{"compound": "Bi5As11O23", "space_group": "P1", "method": "the Bethe-Salpeter equation (on r2SCAN's bands)", "binding energy of the lowest singlet exciton by the Bethe-Salpeter equation [eV]": 0.757, "height of the first bright exciton above the lowest singlet [meV]": 235, "separation of the lowest singlet from the first that isn't dark [meV]": 0.000, "height of the lowest singlet exciton above the lowest triplet [meV]": 591.8}
{"compound": "strontium tantalum oxide Sr5Ta4O15", "space_group": "#164", "method": "the Bethe-Salpeter equation (on r2SCAN's bands)", "binding energy of the lowest singlet exciton by the Bethe-Salpeter equation [eV]": 0.494, "height of the lowest singlet exciton above the lowest triplet [meV]": 135.6, "separation of the lowest singlet from the first that isn't dark [meV]": 121}
{"compound": "LiSi2N3", "space_group": "Cmc21", "system": "gap: G0W0", "method": "the Bethe-Salpeter equation (on r2SCAN's bands)", "binding energy of the lowest singlet exciton by the Bethe-Salpeter equation [eV]": 0.764, "total oscillator strength of the first bright exciton [per nm³]": 0.24, "best-polarised oscillator strength of the first bright exciton [per nm³]": 0.7, "height of the lowest singlet exciton above the lowest triplet [meV]": 230.3}
{"compound": "CsNO3", "space_group": "#160", "method": "the Bethe-Salpeter equation (on r2SCAN's bands)", "binding energy of the lowest singlet exciton by the Bethe-Salpeter equation [eV]": 4.094, "height of the first bright exciton above the lowest singlet [meV]": 2879, "separation of the lowest singlet from the first that isn't dark [meV]": 2879, "height of the lowest singlet exciton above the lowest triplet [meV]": 420.7}
{"compound": "Hg5S4O14", "space_group": "#5", "method": "the Bethe-Salpeter equation (on r2SCAN's bands)", "binding energy of the lowest singlet exciton by the Bethe-Salpeter equation [eV]": 0.818, "height of the first bright exciton above the lowest singlet [meV]": 0.000, "separation of the lowest singlet from the first that isn't dark [meV]": 0.000, "total oscillator strength of the first bright exciton [per nm³]": 5.20, "best-polarised oscillator strength of the first bright exciton [per nm³]": 15.6, "height of the lowest singlet exciton above the lowest triplet [meV]": 1088.6}